r2SCAN+rVV10 run on Sb2S3 (P-1), (010) surface, ending in S over S and Sb, from the bulk band edges finished: surface electron affinity = 4.35 eV
DFT-r2SCAN run on Na2HgPdF6 (sodium mercury palladium fluoride) (P1, #1) finished: energy above hull = 47 meV/atom, cohesive energy = 3.27 eV/atom, density = 5.35 g/cm³, formation energy with spin-orbit coupling = -2.070 eV/atom